DFT results

Q: What does Boltzmann equation in the hybrid HSE06, with K's mass set to 156 give for K2HfO3 (space group P63/mcm, #193) (temperature: 300, mass of: K, mass: 156.0)?
A: The share of the lattice thermal conductivity that is tunnelling between modes at 300 K by the Boltzmann equation in HSE06, with one element's mass changed is 8.78 %, the share of the heat-carrying phonons' scattering that is by four-phonon collisions at 300 K by the Boltzmann equation in HSE06, with one element's mass changed is 9.3 %, the free path beyond which half of the heat is carried at 300 K by the Boltzmann equation in HSE06, with one element's mass changed is 17.1 nm, the lattice thermal conductivity along a at 300 K by the Boltzmann equation in HSE06, with one element's mass changed is 3.84 W/(m K), the lattice thermal conductivity along b at 300 K by the Boltzmann equation in HSE06, with one element's mass changed is 3.84 W/(m K) and the lattice thermal conductivity along c at 300 K by the Boltzmann equation in HSE06, with one element's mass changed is 2.38 W/(m K).